orthorhombic LiV$_2$O$_5$ [Pmn2$_1$] / r²SCAN+U (remark: the crystal is unstable) / oxidative stability limit versus lithium 3.21 V / cathodic limit vs. Li 3.27 V
Li2MgF4 [Imma] / DFT-r2SCAN (remark: the crystal is unstable) / oxidative stability limit versus lithium 6.27 V / cathodic limit vs. Li 0.67 V